Calculated properties

We ran r2SCAN on Cu9Ga2Ge [P4/mmm] and found that its spectral extent of optical hyperbolicity is 0.00 eV and its mean interband ε″ (800–2500 nm) is 25. We ran r2SCAN+rVV10 on N2SbTe2 [C2/m] and found that its spectral extent of optical hyperbolicity is 0.41 eV and its mean interband ε″ (800–2500 nm) is 3.1.